Computed values

rhombohedral NTi₂Zn (R3̄m), uniaxial strain ε = +2.4% along [11̄00]; PET-MAD-S 1.6 (machine-learned potential); volume per atom 13 Å³/atom
tetragonal Ga₆HfMg (P4/mmm); N12; volume per atom 17 Å³/atom
cubic Al₁₆Os₇Sc₆ (Fm3̄m); r²SCAN+rVV10; volume per atom 16 Å³/atom
tetragonal CoSiTa₄ (I422), uniaxial strain ε = +0.8% along [110]; HSE03+SOC; volume per atom 16 Å³/atom